Simulation summary

Calculations on trigonal CaCl6InRb in P-31c with HSE06 yield a calculated minimum direct energy gap of 5.40 eV and a calculated band gap with SOC of 5.39 eV. Calculations on trigonal GePb9Sn2 in P3m1 with HSE06 yield a min. optical phonon freq. at Γ (imag. as negative) of 11.46 cm⁻¹.